First-principles data

[PET-OMat, anharmonic (SCPH), at 300 K, on a structure that the potential relaxed and DFT didn't] TlBi2Sn2PTe4 in Cm, temperature: 300: V(300 K) from SCPH with an ML potential = 33.73 Å3/atom, vibrational entropy at room temperature from SCPH with a machine-learning potential = 527 J/(mol K)
[r2SCAN+rVV10] BS2 in P21/c, monoclinic: phonon entropy Sph(50 K) = 8.7 J/(mol K), phonon entropy Sph(100 K) = 22.8 J/(mol K), phonon entropy Sph(200 K) = 47.1 J/(mol K), phonon entropy Sph(298 K) = 66.3 J/(mol K), phonon entropy Sph(600 K) = 108.9 J/(mol K), phonon entropy Sph(1000 K) = 144.6 J/(mol K)
[r²SCAN] Hf2TiBi2 in Cmc21, orthorhombic: E_hull = 77 meV per atom, crystal binding energy relative to isolated atoms = 4.56 eV per atom, D(EF) = 0.65 per eV per atom, Sommerfeld parameter γ from the bare DOS at EF = 7.70 mJ/(mol K²), mass density = 12.07 g cm⁻³, formation energy per atom including spin-orbit coupling = -0.131 eV per atom
[r²SCAN] CaPtSn2 in P21/m, monoclinic: E_hull = 43 meV per atom, crystal binding energy relative to isolated atoms = 4.30 eV per atom, D(EF) = 0.39 per eV per atom, Sommerfeld parameter γ from the bare DOS at EF = 3.68 mJ/(mol K²), mass density = 7.94 g cm⁻³, formation energy per atom including spin-orbit coupling = -0.718 eV per atom